Simulation summary

## ordered Hf0.25Zr0.75Se2 in R-3m, #166
r²SCAN+rVV10 results
shear modulus of elasticity: 17.1 GPa
modulus of elasticity: 43.8 GPa
Poisson coefficient: 0.28
calculated density: 5.72 g cm⁻³
B: 26.7 GPa
Ranganathan–Ostoja-Starzewski anisotropy index: 10

## Co3OF5 in P-1, #2
r²SCAN+U results
shear modulus of elasticity: 40.4 GPa
modulus of elasticity: 109 GPa
Poisson coefficient: 0.35
calculated density: 4.71 g cm⁻³
B: 121 GPa
Ranganathan–Ostoja-Starzewski anisotropy index: 2.8

## HfMnP (hafnium manganese phosphide) in Pnma, #62
r²SCAN results
shear modulus of elasticity: 119 GPa
modulus of elasticity: 292 GPa

## intermetallic SrAu2In5 in Immm, #71
r²SCAN results
shear modulus of elasticity: 23.0 GPa
modulus of elasticity: 61.1 GPa
Poisson coefficient: 0.33
calculated density: 8.84 g cm⁻³
B: 58.6 GPa
Ranganathan–Ostoja-Starzewski anisotropy index: 0.45

## La6Ge2VS14 in P3, #143
r²SCAN results
shear modulus of elasticity: 33.7 GPa
modulus of elasticity: 85.9 GPa
Poisson coefficient: 0.28
calculated density: 4.51 g cm⁻³
B: 63.7 GPa
Ranganathan–Ostoja-Starzewski anisotropy index: 0.13

## intermetallic Zr2Pt2AlBi in I-42d, #122
r²SCAN results
shear modulus of elasticity: 61.9 GPa
modulus of elasticity: 161 GPa
Poisson coefficient: 0.30
calculated density: 10.4 g cm⁻³
B: 135 GPa
Ranganathan–Ostoja-Starzewski anisotropy index: 0.05

## PbBe2(PO4)2 in P21/c, #14
r²SCAN results
shear modulus of elasticity: 43.1 GPa
modulus of elasticity: 109 GPa
Poisson coefficient: 0.26
calculated density: 4.48 g cm⁻³
B: 66.4 GPa
Ranganathan–Ostoja-Starzewski anisotropy index: 1.5
expt.: density 4.504 g/cm³ (hurlbutite type, calculated from X-ray cell, X-ray diffraction)

## Mn2FeSnO6 (manganese iron tin oxide) in P1, #1
r²SCAN+U results
shear modulus of elasticity: 72.4 GPa
modulus of elasticity: 192 GPa
Poisson coefficient: 0.32
calculated density: 5.71 g cm⁻³
B: 177 GPa
Ranganathan–Ostoja-Starzewski anisotropy index: 0.26

## Na2InF5 in Cmcm
r²SCAN results
shear modulus of elasticity: 13.8 GPa
modulus of elasticity: 37.3 GPa
Poisson coefficient: 0.35
calculated density: 3.30 g cm⁻³
B: 39.1 GPa
Ranganathan–Ostoja-Starzewski anisotropy index: 3.4